{"compound": "monoclinic Sr2TiIrO6", "space_group": "C2/m, No. 12", "method": "r²SCAN", "mean Bader basin volume (Sr) [Å³]": 15.5, "mean Bader basin volume (Ti) [Å³]": 6.7, "mean Bader basin volume (Ir) [Å³]": 11.5, "mean Bader basin volume (O) [Å³]": 11.9}